Computed values

Calculations on NiIr7 (Fm-3m) with DFT-PBEsol yield a resistivity at 300 K of 8.8 μΩ cm.

Calculations on a free-standing 2D crystal of CuSe2Cl (P21/c) (5 layers) with HISS+SOC yield a surface electron affinity of 4.90 eV.